| compound | space group | functional | result |
|---|---|---|---|
| CsK3Ag2Sb2 | Pm | r²SCAN+rVV10 | m* of holes at 4° from the normal to (001) 2.7 m_0; hole effective mass along the b axis 3.7 m_0; hole mass 4° off the a-axis 6.9 m_0 |
| Pd7Cu2 | P-31m | AM05 | density of states within about 0.4 eV of the Fermi energy 1.377 states/eV per atom |